First-principles data

WAl₆ [Cmcm, No. 63] was studied in DFT-PBEsol, where its unit cell volume (28 atoms) equals 467.0 Å³.

BiGaO₄ [Cmmm, No. 65] was studied in DFT-HSE06, where its volume of the unit cell equals 139.6 Å³ and its number of formula units Z equals 2.